## orthorhombic Li5AgCu intermetallic [No. 44]
HSE06 results
remark: doubtful: it relaxed to a cell whose proportions differ from the given one's by over 8%
cell volume (Z = 2): 228.6 Å³

## alpha-MoB
PET-OMat-S (machine-learned potential) results
conventional cell volume: 166.0 Å³
number of atoms in the cell: 16

## Mn5Si3-type Zr5Si3 [P63/mcm]
r²SCAN results
cell volume: 308.6 Å³
number of atoms in the cell: 16

## tetragonal AlRu3Ti3NaTe [No. 119]
GGA-PBEsol results
volume of the unit cell (Z = 4): 625.0 Å³

## orthorhombic ruthenium phosphide (RuP4) [No. 20]
r²SCAN results
conventional cell volume (20 atoms): 310.6 Å³
volume per atom: 15.53 Å³

## monoclinic strontium molybdenum oxide (Sr3MoO6) [No. 12]
HSE06 results
conventional cell volume (20 atoms): 295.9 Å³

## Nb3CoAl3Si2 [P-62m]
r2SCAN+rVV10 results
volume of the conventional unit cell: 130.8 Å³
number of atoms in the cell: 9
volume per atom: 14.53 Å³

## Mg4Sn3S7 [Imm2]
HSE06 results
cell volume: 585.5 Å³
number of formula units Z: 2

## orthorhombic K4Cs2I5Br [No. 38]
GGA-PBEsol results
cell volume: 1125 Å³
number of formula units Z: 2

## TlSb [Pm-3m]
r2SCAN+rVV10 results
unit cell volume (Z = 1): 56.58 Å³

## B33 HfNi [Cmcm]
r²SCAN results
unit cell volume: 127.8 Å³
number of formula units Z: 4

## LaAsSe [Pnma]
r2SCAN+rVV10 results
volume of the conventional unit cell: 305.6 Å³
number of formula units Z: 4

## CaGd2N2 [P4/nmm]
r²SCAN results
cell volume (Z = 2): 193.6 Å³

## rhombohedral PrH2I [No. 166]
r2SCAN+rVV10 results
unit cell volume (hexagonal axes, 24 atoms): 480.0 Å³

## rhombohedral sodium lithium silicide (NaLi2Si) [No. 166]
r²SCAN results
unit cell volume (hexagonal axes, 24 atoms): 513.1 Å³
volume per atom: 21.38 Å³

## rhombohedral potassium cadmium magnesium arsenide (KCd2Mg2As3) [No. 166]
MACE-MPA-0 (machine-learned potential) results
volume of the unit cell (hexagonal axes, Z = 3): 639.5 Å³
volume per atom: 26.65 Å³

## trigonal ordered AlTe0.25Se0.375S0.375 [No. 156]
PET-MAD-S 1.6+D3(BJ) (machine-learned potential) results
unit-cell volume: 402.0 Å³
number of atoms in the cell: 16
volume per atom: 25.13 Å³

## hexagonal rubidium bismuth mercury fluoride (RbBiHgF6) [No. 174]
r²SCAN results
volume of the conventional unit cell: 132.8 Å³
number of formula units Z: 1

## triclinic HfSe2Br2 [No. 2]
LDA results
volume of the unit cell: 254.5 Å³
number of atoms in the cell: 10

## monoclinic CaZnIn intermetallic [No. 12]
PET-OMAD-S (machine-learned potential) results
volume of the conventional unit cell (12 atoms): 276.2 Å³

## rhombohedral cesium osmium fluoride (CsOsF6) [No. 148]
r²SCAN results
unit cell volume (hexagonal axes): 427.7 Å³
number of atoms in the cell: 24

## WC-type NbN [P-6m2]
PET-MAD-S 1.6 (machine-learned potential) results
conventional cell volume: 21.92 Å³
number of formula units Z: 1
volume per atom: 10.96 Å³

## MgCd2ZnSO3 [Pm]
HSE06 results
unit-cell volume (8 atoms): 126.5 Å³

## Sc5PSe4 [I4/m]
r²SCAN results
conventional cell volume (Z = 2): 403.4 Å³

## tetragonal lanthanum cobalt germanide (LaCoGe3) [No. 107]
r²SCAN results
unit cell volume (10 atoms): 185.7 Å³

## monoclinic Cd2Si2SbPAs2 [No. 5]
r²SCAN results
unit cell volume: 395.1 Å³
number of formula units Z: 2

## orthorhombic tin hafnium oxide (Sn3HfO8) [No. 71]
GGA-PBEsol results
volume of the conventional unit cell (Z = 2): 294.9 Å³

## orthorhombic niobium titanium vanadium silicide (NbTiVSi6) [No. 42]
N12 results
volume of the conventional unit cell (36 atoms): 493.7 Å³

## triclinic ordered AgZnAl0.5Ga0.5Se3 [No. 1]
r2SCAN50 results
unit cell volume: 286.3 Å³
number of atoms in the cell: 12
volume per atom: 23.86 Å³

## trigonal Nb2Ta2CN [No. 156]
vdW-DF3-opt1 results
volume of the conventional unit cell (Z = 1): 81.62 Å³

## Ruddlesden-Popper ZrBa2O4
r²SCAN results
unit cell volume (14 atoms): 237.3 Å³

## tetragonal ZrSiN2 [No. 123]
GGA-PBE results
unit cell volume: 45.91 Å³
number of formula units Z: 1
volume per atom: 11.48 Å³